{"formula": "Cu4SnPb7", "sg": "P-43m", "xc": "HISS", "mean atomic volume [Å^3/atom]": 25}
{"formula": "tetragonal TbCoC", "sg": "P42/mmc", "xc": "r2SCAN", "K_0 [GPa]": 137}